## germanium monosulfide (space group P2_1/m), negative charge carriers (e⁻)
r2SCAN + SOC results
remark: The undoped crystal's own electrons and holes change the coefficient by 10 μV/K or more up to 10¹⁹ per cm³ at 600 K and up to 10¹⁹ at 900 K, and the second set's often at heavier doping and lower temperature too. Those values hang on the gap, and on giving electrons and holes the same relaxation time. r2SCAN usually makes a gap too narrow. HSE06 gives these bands a gap of 0.47 eV
maximum power factor divided by relaxation time at 600 K with a Seebeck coefficient magnitude of at least 100 μV/K: 7.7 ×10¹⁰ W/(m K² s)
maximum power factor divided by relaxation time at 900 K with a Seebeck coefficient magnitude of at least 100 μV/K: 17 ×10¹⁰ W/(m K² s)

## BaYCuS3 (space group Cmcm), electrons
r2SCAN + SOC results
(PF/τ)_max (300 K): 3.8 ×10¹⁰ W/(m K² s)
(PF/τ)_max (600 K): 11 ×10¹⁰ W/(m K² s)
(PF/τ)_max (900 K): 19 ×10¹⁰ W/(m K² s)

## Ag2GeTeO6 (space group R3), negative charge carriers (e⁻)
HSE06 + SOC results
(PF/τ)_max (300 K): 2.3 ×10¹⁰ W/(m K² s)
(PF/τ)_max (600 K): 6.3 ×10¹⁰ W/(m K² s)
(PF/τ)_max (900 K): 11 ×10¹⁰ W/(m K² s)

## YRh3Si2 (space group P6/mmm), negative charge carriers (e⁻)
HSE06 + SOC results
(PF/τ)_max (300 K): 1.8 ×10¹⁰ W/(m K² s)
(PF/τ)_max (600 K): 3.3 ×10¹⁰ W/(m K² s)
(PF/τ)_max (900 K): 4.3 ×10¹⁰ W/(m K² s)